Crystal & Space group & Method & Remark & Calculated blueshift of the absorption onset from the bandgap [eV] & Threshold energy for direct absorption of 10 per micrometer [eV] & Direct contribution to the absorption coefficient at 589 nm [per μm] & Theoretical maximum power conversion efficiency of a 0.5 μm thick solar cell from direct absorption [%] \\
\hline
BiRuS & P2$_{1}$/c & r2SCAN shifted to the HSE06 gap & - & 0.05 & 1.23 & 40 & 30.4 \\
Re$_{2}$P$_{5}$ & P$\bar{1}$ & r2SCAN shifted to the HSE06 gap & - & 0.40 & 1.97 & 11 & 24.1 \\
C$_{13}$H$_{8}$Cl$_{2}$N$_{6}$O$_{2}$ & P$\bar{1}$ & r2SCAN+rVV10 shifted to the HSE06 gap & - & 0.03 & 2.71 & 0.00 & 7.5 \\
BaAg$_{2}$SnTeS$_{3}$ & P1 & r2SCAN+rVV10 shifted to the HSE06 gap & - & 0.86 & 2.76 & 0.76 & 13.8 \\
CsEr$_{3}$Se$_{5}$ & Pnma & r2SCAN+rVV10 shifted to the HSE06 gap & 4f levels left out & 0.62 & 3.34 & 0.00 & 5.2 \\
Sr$_{2}$InGaTe$_{5}$ & Cmc2$_{1}$ & r2SCAN+rVV10 shifted to the HSE06 gap & - & 0.21 & 1.94 & 14 & 25.7 \\
PdRuO$_{4}$ & P2$_{1}$/c & r2SCAN shifted to the HSE06 gap & - & 0.05 & 1.04 & 48 & 23.4 \\
Bi2MgS4 & C2/m & r2SCAN shifted to the HSE06 gap & - & 0.18 & 2.94 & 0.00 & 11.2 \\
Rb$_{2}$PbO$_{2}$ & P$\bar{1}$ & r2SCAN+rVV10 shifted to the HSE06 gap & - & 0.46 & 3.49 & 0.00 & 3.1 \\
Rb2AsP2 & Fmmm & r2SCAN+rVV10 shifted to the HSE06 gap & - & 0.33 & 1.75 & 20 & 23.7 \\
ScWO$_{4}$ & Cmmm & r2SCAN+U shifted to the HSE06 gap & - & 1.72 & 3.79 & 0.20 & 4.9 \\
NaMn$_{2}$AsO$_{6}$ & R3 & r2SCAN+U shifted to the HSE06 gap & - & 0.12 & 2.32 & 0.00 & 15.6 \\
Ba8AuP5 & I-4 & r2SCAN+rVV10 shifted to the HSE06 gap & - & 0.08 & 1.72 & 31 & 29.1 \\
PbSbS$_{2}$Cl & P2$_{1}$/m & r2SCAN+rVV10 shifted to the HSE06 gap & - & 0.18 & 2.25 & 0.00 & 17.2 \\
Tl$_{3}$LaNp$_{2}$Te$_{6}$ & C2/m & r2SCAN+rVV10 shifted to the HSE06 gap & - & 0.77 & 2.04 & 18 & 12.5 \\
Ca$_{4}$MnFe$_{3}$Si$_{10}$O$_{30}$ & P1 & r2SCAN+U shifted to the HSE06 gap & - & 0.59 & 5.09 & 0.00 & 4.7 \\
lithium niobite (LiNbO$_{2}$) & R3m & r2SCAN shifted to the HSE06 gap & - & 0.00 & 2.73 & 0.00 & 13.4 \\
bismuth sulfobromide (BiSBr) & Pnma & r2SCAN+rVV10 shifted to the HSE06 gap & - & 0.10 & 3.26 & 0.00 & 7.9 \\
Ag$_{3}$Sc$_{3}$HfTe$_{8}$ & R$\bar{3}$m & r2SCAN shifted to the HSE06 gap with spin–orbit coupling & - & 0.67 & 1.71 & 31 & 9.1 \\
Ba3AgTa2O9 & C2/m & r2SCAN shifted to the HSE06 gap & - & 0.16 & 2.12 & 9.3 & 18.8 \\
RbMgMnTe$_{3}$ & P2$_{1}$/m & r2SCAN+rVV10 shifted to the HSE06 gap & - & 0.37 & 0.99 & 8.6 & 7.7 \\
TlCaTiCl$_{6}$ & C2/c & r2SCAN+U+rVV10 shifted to the HSE06 gap & - & 0.16 & 4.70 & 0.00 & 2.8 \\
Na2TlInO4 & P2/m & r2SCAN shifted to the HSE06 gap & - & 0.69 & 3.61 & 0.00 & 4.4 \\
CaPaWO$_{6}$ & P$\bar{3}$1c & r2SCAN shifted to the HSE06 gap & - & 0.04 & 1.64 & 2.3 & 27.4 \\